RuPoBr6 in P2/c by r2SCAN+rVV10 (remark: the magnetic order is undecided) => largest atomic moment 0.44 μB, magnetisation 0.03 T, size of the spin polarisation at Fermi level 67 %, lead of parallel spins over the best other order 0.0 meV per magnetic atom
HfMoO4 in P21/c by r2SCAN+U (remark: the magnetic order is undecided) => largest atomic moment 1.28 μB, magnetisation 0.33 T, size of the spin polarisation at Fermi level 100 %, lead of parallel spins over the best other order 0.0 meV per magnetic atom
K2Na2Tc2O3(PO4)2 in R32 by HSE => largest atomic moment 1.40 μB, magnetisation 0.00 T, lead of parallel spins over the best other order -317 meV per magnetic atom
RuOI2 in Immm by r2SCAN+rVV10 => largest atomic moment 0.68 μB, magnetisation 0.00 T, size of the spin polarisation at Fermi level 0.00 %, lead of parallel spins over the best other order -52.9 meV per magnetic atom
CrTh2N3 in Immm by GGA-PBEsol => largest atomic moment 1.67 μB, magnetisation 0.00 T, size of the spin polarisation at Fermi level 0.00 %, lead of parallel spins over the best other order -159 meV per magnetic atom
Ti2S3 in P63/mmc by r²SCAN (remark: the magnetic order is undecided) => largest atomic moment 0.65 μB, magnetisation 0.00 T, size of the spin polarisation at Fermi level 0.00 %, lead of parallel spins over the best other order -2 meV per magnetic atom
GdCu2O4 in C2/c by r2SCAN+U => largest atomic moment 6.89 μB, magnetisation 0.00 T, lead of parallel spins over the best other order -1 meV per magnetic atom
Fe4AlGe in P3m1 by OFR2 => largest atomic moment 2.52 μB, magnetisation 0.00 T, size of the spin polarisation at Fermi level 0.00 %, lead of parallel spins over the best other order -19 meV per magnetic atom
NiCrO3(SeO4) in P21 by r2SCAN+U => largest atomic moment 1.70 μB, magnetisation 0.00 T, lead of parallel spins over the best other order -5 meV per magnetic atom
Sc3CoSi2 in Pnma by r²SCAN (remark: the magnetic order is undecided) => largest atomic moment 0.81 μB, magnetisation 0.02 T, size of the spin polarisation at Fermi level 16 %, lead of parallel spins over the best other order 0.0 meV per magnetic atom
Cr2TiN2 in C2/m by r²SCAN => largest atomic moment 2.21 μB, magnetisation 0.00 T, size of the spin polarisation at Fermi level 0.00 %, lead of parallel spins over the best other order -158.5 meV per magnetic atom
PuNiC2 in Amm2 by r²SCAN => largest atomic moment 4.69 μB, magnetisation 0.00 T, size of the spin polarisation at Fermi level 0.00 %, lead of parallel spins over the best other order -20 meV per magnetic atom
WFeC in Pnma by r²SCAN (remark: the magnetic order is undecided) => largest atomic moment 2.33 μB, magnetisation 0.00 T, size of the spin polarisation at Fermi level 0.00 %, lead of parallel spins over the best other order -0.1 meV per magnetic atom
pyrochlore Er2V2O7 by HSE (remark: 4f moments left out) => largest atomic moment 0.82 μB, magnetisation 0.19 T, lead of parallel spins over the best other order 5 meV per magnetic atom
Y5Co5Ga in Cmcm by r2SCAN+rVV10 => largest atomic moment 1.42 μB, magnetisation 0.00 T, size of the spin polarisation at Fermi level 0.00 %, lead of parallel spins over the best other order -7 meV per magnetic atom
La3Mn2C3 in I4/mmm by r²SCAN => largest atomic moment 2.68 μB, magnetisation 0.00 T, size of the spin polarisation at Fermi level 0.00 %, lead of parallel spins over the best other order -13 meV per magnetic atom